First-principles data

With r2SCAN, we obtain for Ti$_{12}$Sb$_{3}$Te in Pmmm a density ρ of 6.24 g/cc.